Simulation summary

r2SCAN+SOC gives Ba₂PdPtH₈ in C2/m, no. 12 a unit cell volume (24 atoms) of 342.4 Å³.

DFT-r2SCAN gives Cs₃Ti₄F₁₆ in C2/m, no. 12 a unit cell volume of 859.7 Å³, a number of atoms in the cell of 46 and a volume per atom of 18.69 Å³.